- SrCaSeTe (space group R3m, no. 160): PBEsol lowest optical phonon at the zone centre (negative if imaginary) 98.78 cm⁻¹
- ZrZnPbAl (space group Pmmm), -1.6% biaxial strain in the (001) plane: PBEsol volume 18.9 Å³/atom
- Cs4YbSn3Se9 (space group R3, no. 146): r2SCAN+rVV10 field gradient Vzz (Sn) 9.19 ×10²¹ V/m², field gradient's asymmetry (Sn) 0.88
- Ba8Bi5As (space group I-4, no. 82): r2SCAN+rVV10 field gradient Vzz (As) 3.43 ×10²¹ V/m², field gradient's asymmetry (As) 0.00, quadrupole coupling size (As) 25.8 MHz, highest NQR line (As) 12.9 MHz
- BeCdSi2As4 (space group I-4, no. 82), bands: hse06, direction: fastest, kelvin: 300, field: 100, length: 50, alpha: 0.48: ensemble Monte Carlo (on r2SCAN's valleys corrected by HSE06, with an input set by hand) (remark: with an input chosen by hand, still rising where the simulation ends) maximum drift velocity of electrons 0.913 10⁷ cm/s
- Te0.49S0.29As0.22 glass: r2SCAN+rVV10 (remark: a learned potential made the glass; its conductivities tend to be high) Cahill-Pohl minimum thermal conductivity at 300 K 0.26 W/(m K), Cahill-Pohl minimum thermal conductivity at high temperature 0.26 W/(m K), longitudinal speed of sound 2.27 km/s, transverse speed of sound 1.23 km/s
- ScNiB4 (space group Cmmm): r2SCAN density 4.66 g/cm³, energy above competing phases -25 meV/atom, cohesive energy 6.18 eV/atom, states at Fermi level 0.31 per eV per atom
- Tm5Ir2 (space group C2/c): r2SCAN formation energy -0.80 eV/atom
- Ba3Zr2S7 (space group I4/mmm): HSE06+SOC undoped conductivity over relaxation time (a, 600 K) 9.4e-05 ×10¹⁸ per Ω m s, undoped conductivity over relaxation time (a, 900 K) 0.0097 ×10¹⁸ per Ω m s, undoped conductivity over relaxation time (c, 600 K) 1.1e-05 ×10¹⁸ per Ω m s, undoped conductivity over relaxation time (c, 900 K) 0.00072 ×10¹⁸ per Ω m s
- Sr2SbI (space group R-3m, no. 166): SCAN+rVV10 calculated smallest direct gap 1.633 eV
- Cu2HgGe0.733Sn0.267S4 (space group I-42m, no. 121), random solid solution: r2SCAN mean nearest neighbour distances (Ge–S) 2.26 Å, mean nearest neighbour distances (Sn–S) 2.43 Å
- Li4Ca2MgSi2N6 (space group C2/m, no. 12), electron transport: r2SCAN+SOC Seebeck coefficient at 600 K (doping 1e+18 per cm³) -624 μV/K, Seebeck coefficient at 600 K (doping 1e+19 per cm³) -427 μV/K, Seebeck coefficient at 600 K (doping 1e+20 per cm³) -242 μV/K, Seebeck coefficient at 600 K (doping 1e+21 per cm³) -119 μV/K
- SrPbCl4 (space group P4/mmm, no. 123), on the lattice of BaPbCl4: r2SCAN mean distance to the nearest neighbour 3.105 Å, mean distance from the Sr site to its 8 nearest neighbours 3.105 Å
- Fe5Co6Si (space group Immm, no. 71): r2SCAN energy of the cheapest swap of two unlike atoms -0.07 eV
- LiSH (space group Ama2, no. 40): PBEsol calculated band gap 3.23 eV
- CsTa3O6(SeO3)2 (space group P-3m1, no. 164), Ba_Cs: HSE06 transition level above valence band (+1/0) 4.13 eV, transition level below conduction band (+1/0) 0.01 eV
- La0.58Al0.42Ox glass: r2SCAN+rVV10 (remark: a learned potential made the glass) electronic dielectric constant 3.65, static dielectric constant 19.8
- Ga3AlN2Sb2 (space group Cmm2, no. 35): HISS volume 18.2 Å³/atom
- Ta6FeAs2 (space group P-62m): r2SCAN plasma frequency 3.14 eV, rms Fermi velocity 3.16 ×10⁵ m/s, resistivity times mean free path 16.7 ×10⁻¹⁶ Ω m², lowest plasma frequency 2.93 eV, highest plasma frequency 3.51 eV, resistivity times mean free path along best axis 14.0 ×10⁻¹⁶ Ω m²
- Sn5TeSe4 (space group C2/m), holes: HSE06+SOC highest power factor over relaxation time (with a coefficient of at least 100 microvolt per K, 300 K) 9.5 ×10¹⁰ W/(m K² s), highest power factor over relaxation time (with a coefficient of at least 100 microvolt per K, 600 K) 29 ×10¹⁰ W/(m K² s), highest power factor over relaxation time (with a coefficient of at least 100 microvolt per K, 900 K) 95 ×10¹⁰ W/(m K² s)
- Mg2Au2Ga3 (space group C2/m): r2SCAN elastic constant (C46) -0.9 GPa
- Cs2TiGe3O9 (space group P63/m), at 600 K: r2SCAN frequency below which heat is carried (50%) 45 cm-1, frequency below which heat is carried (90%) 289 cm-1
- CeTm4N5 (space group I4/m, no. 87): HSE06 (remark: 4f levels left out) calculated band gap 0.00 eV
- YPd5Al2 (space group I4/mmm, no. 139): r2SCAN unscreened plasma energy of free electrons 4.08 eV, least unscreened plasma energy over polarisations 3.23 eV, sunlight absorbed by an opaque piece 46 %, daylight through a 10 nm film 26 %, width of hyperbolic range 0.00 eV, mean interband ε2 from 800 to 2500 nm 26
- PtAg6Au8 (space group R-3, no. 148): r2SCAN mean interband ε2 from 800 to 2500 nm 42
- Mg3Zr (space group P4/mmm, no. 123), neutral Mg_Zr, 32-atom cell, Zr-rich: PET-MAD-S 1.6 (machine-learned potential) formation energy 0.16 eV
- Zr2MnB4 (space group Immm): HSE06 density of states within about 0.4 eV of the Fermi level 0.338 states/eV per atom, spin polarisation near the Fermi level -0.84 %, largest spin moment on one atom 3.980 μB
- Hg5S2Te3 (space group I-4m2, no. 119), +2.25% shear strain between [001] and [110]: r2SCAN energy relative to the unstrained cell 0.582 meV/atom, shear stress 0.279 GPa
- CdSe(000-1) with a Rh2Ge overlayer: r2SCAN interface energy 0.96 J/m²
- Ba3O(O2)2 (space group I4mm, no. 107): r2SCAN density 5.58 g/cm³, energy above competing phases 20 meV/atom, cohesive energy 4.77 eV/atom
- Zr2TiSe6 (space group P-31m, no. 162), two-dimensional crystal, 2 layers: vdW-DF3-opt2 density of states within about 0.2 eV of the Fermi level 0.148 states/eV per atom
- ScIrPt2 (space group P4/mmm, no. 123): r2SCAN states at the Fermi level per eV per atom of its element (Sc 3d) 0.33, states at the Fermi level per eV per atom of its element (Ir 5d) 0.77, states at the Fermi level per eV per atom of its element (Pt 5d) 0.50